{"compound": "RuCuGaAl", "space_group": "No. 216", "system": "keeping the RuPdGaAl lattice", "method": "r2SCAN+D3(BJ)-ATM", "calculated energy gap [eV]": 0.00}
{"compound": "RaP3", "space_group": "P21/c", "method": "r2SCAN+rVV10", "nearest-neighbour P–P distance [Å]": 2.18, "shortest Ra–P bond length [Å]": 3.35}
{"compound": "zinc-blende MgSe", "method": "r2SCAN+rVV10", "occupation n_4p per Se atom": 5.4, "centre of gravity of the occupied Se 4p states with respect to the top of the valence band [eV]": -1.33}
{"compound": "C2H10N2O6P2Zn2", "space_group": "P21/c", "system": "Cl on O's site, site 4e at 0.43 0.73 0.2, in equilibrium with the phases into which the crystal would decompose", "method": "r2SCAN+rVV10 with HSE06 band edges", "energy of formation for net charge 0 with the electron chemical potential at the VBM [eV]": 2.76, "energy of formation for net charge -1 with the electron chemical potential at the VBM [eV]": 6.66}
{"compound": "NbP", "space_group": "I41md", "system": "dilute Hf solute", "method": "DFT-r2SCAN", "remark": "it replaces Nb; with a chemical potential of -2.11 eV for the replaced atom", "heat of solution ΔH_sol from the pure element [eV]": -2.22}
{"compound": "RbCrP2S7", "space_group": "No. 5", "method": "DFT-r2SCAN", "volume [Å^3/atom]": 24.8}
{"compound": "YPd9Al2", "space_group": "No. 123", "method": "DFT-r2SCAN", "remark": "metallic, and in good metals electrons carry most of the heat", "K/G": 3.21, "speed of sound (longitudinal) [km s⁻¹]": 4.82, "transverse wave speed c_T [km s⁻¹]": 2.26, "mean acoustic wave velocity [km s⁻¹]": 2.55, "T_Debye [K]": 305, "glass limit of κ_lat [W/m·K]": 0.84}
{"compound": "Ti2SeS", "space_group": "P-3m1", "method": "DFT-HSE06", "calculated energy gap [eV]": 0.00}
{"compound": "InCrO4", "space_group": "No. 63", "system": "at a temperature of 300 K", "method": "r2SCAN+U", "ρc_v [MJ/(m³ K)]": 2.37}
{"compound": "NbNO", "space_group": "No. 109", "method": "DFT-r2SCAN", "lowest optical phonon frequency at Γ (imaginary shown as negative) [cm-1]": 89.12, "direction-averaged lattice contribution to the thermal conductivity at 300 K [W/m·K]": 9.495, "lattice thermal conductivity perpendicular to the c axis at 300 K [W/m·K]": 11.81, "direction-averaged lattice contribution to the thermal conductivity at 300 K with every element isotopically pure [W/m·K]": 9.498}
{"compound": "LaGeBO5", "space_group": "No. 144", "method": "DFT-r2SCAN", "refractive index n_⊥ for polarisation normal to c": 1.848, "n (E ∥ c)": 1.879, "experiment": "LaGeBO5 (phase not stated): refractive index 1.8201 (single crystal, at 589.3 nm, in the basal plane, 296 K, undoped), refractive index 1.8391 (single crystal, at 1152.4 nm, along c, 296 K, undoped)"}
{"compound": "α-quartz GeO2", "space_group": "No. 152", "system": "migration of the F interstitial, singly negative", "method": "DFT-r2SCAN", "migration energy (E_m) parallel to [0 0 1] [eV]": 0.22, "upper bound on the 3D migration barrier [eV]": 0.41}
{"compound": "Sc2Ti2C3", "space_group": "No. 12", "method": "DFT-r2SCAN", "mean Bader charge on scandium atoms [e]": 1.56, "mean Bader charge on titanium atoms [e]": 1.65, "mean Bader charge on carbon atoms [e]": -2.02}
{"compound": "V4CoIr3", "space_group": "No. 139", "method": "DFT-r2SCAN", "shortest V–Co bond length [Å]": 2.60, "shortest V–Ir bond length [Å]": 2.60}
{"compound": "graphite (C)", "space_group": "No. 194", "system": "+1.5% shear deformation between [11-20] and [0001]", "method": "GFN1-xTB (tight binding)", "strain energy [meV/atom]": 0.005, "τ [GPa]": 0.018}
{"compound": "La4PtGa12", "space_group": "No. 229", "method": "DFT-r2SCAN", "mean Bader charge on lanthanum atoms [e]": 1.31, "mean Bader charge on platinum atoms [e]": -1.20, "mean Bader charge on gallium atoms [e]": -0.34}